Computed values

Q: What does r²SCAN give for Br migration by the interstitial mechanism in SiC (3C, charge -1) (remark: The final single points moved r2SCAN's barrier by -0.14 eV, so it depends on the k-points, or on which electronic state a run finds; this method missed its lab check)?
A: The migration barrier in all three dimensions is 1.16 eV.

Q: What does r²SCAN+rVV10 give for C12H6O2Br4 (C2)?
A: The average atomic basin volume of carbon from Bader analysis is 9.8 Å³, the average atomic basin volume of hydrogen from Bader analysis is 5.3 Å³, the average atomic basin volume of oxygen from Bader analysis is 15.9 Å³ and the average atomic basin volume of bromine from Bader analysis is 33.9 Å³.

Task: estimate the r²SCAN+rVV10 result for MgC2O4·2H2O (Fddd).
Answer: ΔH_f -1.5 eV/atom

Q: What does r²SCAN+rVV10 give for calcium lead bromide (CaPbBr4) (C2/m)?
A: The effective electron mass in the b direction is 0.36 m_e, the effective mass m_n* for electrons 12° away from the c axis is 0.70 m_e and the conduction-band effective mass 12° off the bc-plane normal is 3.0 m_e.

Task: estimate the DD-RSH-CAM+SOC result for thorium zirconium titanium oxide (ThZrTiO6) (Cm).
Answer: calculated lowest direct bandgap 6.493 eV

Q: What does r²SCAN give for Co2FeGa intermetallic (P4/mmm)?
A: The lowest q = 0 optical phonon frequency ν_opt (minus sign if imaginary) is 146.0 cm-1.

Task: estimate the r²SCAN+rVV10 result for a TaN(11-20) (P-6m2)/C(111) (Fd-3m) stack.
Answer: minimum atom–atom distance between film and substrate 1.65 Å

Q: What does r²SCAN give for MnTi2Se4 (C2/m)?
A: The modulus of rigidity is 39.5 GPa, the Young's modulus (Y) is 97.7 GPa, the Poisson's coefficient ν is 0.24, the density is 5.39 g cm⁻³, the bulk modulus is 61.7 GPa and the A_U is 0.18.

Q: What does r²SCAN give for SrTe3O8 (P42/m)?
A: The average atomic basin volume of strontium from Bader analysis is 16.1 Å³, the average atomic basin volume of tellurium from Bader analysis is 13.4 Å³ and the average atomic basin volume of oxygen from Bader analysis is 12.9 Å³.

Q: What does HSE give for Ga2TeS2 (Cc)?
A: The calculated E_g is 1.4 eV.

Task: estimate the HSE result for Ga3BN4 (Cm).
Answer: calculated minimum direct band gap 3.64 eV

Q: What does r²SCAN+rVV10 with HSE06 band edges give for Pnma SrCO3(101) on Ia-3 Lu2O3(100)?
A: The valence band discontinuity ΔE_v (positive if higher in SrCO3) is -0.88 eV and the conduction band discontinuity ΔE_c (positive if higher in SrCO3) is -0.20 eV.